Computed values

Crystal & Symmetry & Case & Functional & Result \\
\hline
Ca3As2F & C2/c & - & r²SCAN & enthalpy of formation -2.01 eV/atom \\
copper aluminate & Imma, no. 74 & - & r2SCAN+U & shear modulus of elasticity 105 GPa; Young's modulus 271 GPa \\
WScC$_2$ & P6$_3$/mmc, no. 194 & - & r²SCAN & E$_p$,mid/E$_p$,max of the three principal plasma energies 1; flat-surface solar absorptance 55 %; visible light transmittance of a film 10 nm thick 41 %; plasmonic quality factor −ε$_1$/ε$_2$ at 633 nm 0.00; reflectivity at 633 nm 39 %; variation of reflectance R with polarisation at 633 nm 3 points \\
Yb2Ru2O7 & Fd-3m & at 300 K & r²SCAN & phonon frequency below which 50% of the heat is carried 49 1/cm; phonon frequency below which 90% of the heat is carried 189 1/cm \\